1. TiIn (P-6m2): r2SCAN (remark: another spin order may be lower) net moment per formula unit 1.21 μB
2. DyLiK2Br6 (R3, rhombohedral): r2SCAN+rVV10 (remark: 4f moments left out) net magnetic moment 0.00 μB per formula unit
3. VTi3Li2O8 (P4_332, cubic): r2SCAN (remark: not the ground state) net magnetic moment 2.99 μB/formula unit
4. Ga3Cr2Y (P6/mmm, hexagonal): PBE magnetic moment 0.00 μB per formula unit
5. AgNiCo2 (R3m, rhombohedral): vdW-DF-C09 (remark: another spin order may be lower) magnetic moment 3.80 μB/formula unit
6. Ni2GdO4 (Fd-3m, cubic): r2SCAN+U magnetic moment per formula unit 10.00 μB
7. AlNaK2As2O6 (P-3m1, trigonal): r2SCAN total spin moment 0.00 μB/formula unit
8. L10 NiCo (P4/mmm, tetragonal): PBEsol net moment 2.40 μB/formula unit